A H interstitial defect (H_i) in B4IrW4 (C2/m, #12) was studied in r²SCAN, where its change in total magnetization of the cell upon insertion of one H atom equals 0.00 Bohr magnetons.